Q: What does r²SCAN give for Cu$_{2}$Rh$_{3}$Al$_{5}$ (#123)?
A: The phonon resistivity ρ$_{ph}$ perpendicular to c at T = 300 K is 8.574 μΩ·cm, the 300 K lattice-scattering resistivity along c is 7.871 μΩ·cm, the electron-phonon interaction constant lambda is 0.242 and the average distance an electron travels between collisions at 300 K is 25.27 nm.

Q: What does r²SCAN give for YPdZnGe$_{2}$ (#119) (in the unit cell of YPdZnSi$_{2}$)?
A: The phonon resistivity ρ$_{ph}$ perpendicular to c at T = 300 K is 14.57 μΩ·cm, the 300 K lattice-scattering resistivity along c is 17.71 μΩ·cm, the electron-phonon interaction constant lambda is 0.268 and the average distance an electron travels between collisions at 300 K is 14.17 nm.

Q: What does GGA-PBEsol give for MoIr$_{3}$ (#194)?
A: The phonon resistivity ρ$_{ph}$ perpendicular to c at T = 300 K is 13.70 μΩ·cm, the 300 K lattice-scattering resistivity along c is 13.38 μΩ·cm, the electron-phonon interaction constant lambda is 0.369 and the average distance an electron travels between collisions at 300 K is 7.777 nm.